Simulation summary

ZrSe2Br2 (C2/m)
functional: r²SCAN+D3(BJ)
electron effective mass m*: 0.75 m₀